First-principles data

According to r²SCAN, InGeTe3 (R-3) has a volume of the conventional unit cell (hexagonal axes, 30 atoms) of 1004 Å³. According to r²SCAN, RbPbI2Br (Pmmm) has a volume of the conventional unit cell of 225.5 Å³ and a number of atoms in the cell of 5. At the SevenNet-0 (machine-learned potential) level, B2 HfIr (Pm-3m) shows a volume of the conventional unit cell (Z = 1) of 35.45 Å³. At the HSE level, Mg2Sc2Hf2O9 (P-3c1) shows a volume of the conventional unit cell (Z = 2) of 347.1 Å³ and a volume per atom of 11.57 Å³. According to GGA-PBE, ZrO2 (Pbca) has a volume of the conventional unit cell of 326.1 Å³, a number of formula units Z of 8 and a volume per atom of 13.59 Å³. According to r²SCAN, SrPdGa2Si (C2) has a volume of the conventional unit cell (10 atoms) of 193.7 Å³ and a volume per atom of 19.37 Å³. At the r2SCAN+rVV10 level, LiPt2NbS6 (P3m1) shows a volume of the conventional unit cell (10 atoms) of 181.2 Å³. According to r2SCAN+rVV10, CsRb3K4Br8 (R-3m) has a volume of the conventional unit cell (hexagonal axes, 48 atoms) of 1840 Å³. At the rev-vdW-DF2 level, LuZnTlC2 (P-4m2) shows a volume of the conventional unit cell of 90.35 Å³, a number of atoms in the cell of 5 and a volume per atom of 18.07 Å³. According to r²SCAN, MgCd2SSe2 (P3m1) has a volume of the conventional unit cell of 127.6 Å³, a number of atoms in the cell of 6 and a volume per atom of 21.26 Å³. According to EAM (force field), Ti3Cu (Pm-3n) has a volume of the conventional unit cell (Z = 2) of 131.7 Å³. At the r2SCAN+rVV10 level, KY2CuS4 (Cmcm) shows a volume of the conventional unit cell (Z = 4) of 716.5 Å³. At the r²SCAN level, wurtzite-derived ZnSiN2 shows a volume of the conventional unit cell (16 atoms) of 164.3 Å³. According to GGA-PBEsol, FeB-type TiB has a volume of the conventional unit cell of 83.18 Å³, a number of formula units Z of 4 and a volume per atom of 10.40 Å³. At the r²SCAN level, CdSn2Te3 (I4/mmm) shows a volume of the conventional unit cell (Z = 2) of 369.9 Å³. At the r2SCAN+U level, SrPbV2O8 (C2/c) shows a volume of the conventional unit cell (48 atoms) of 739.7 Å³.